{"compound": "KAlBiH", "space_group": "No. 156", "method": "r²SCAN+D3(BJ)", "volume per atom [A^3/atom]": 25.6}
{"compound": "Sr2PN3", "space_group": "No. 63", "method": "DFT-r2SCAN", "volume per atom [A^3/atom]": 15.1}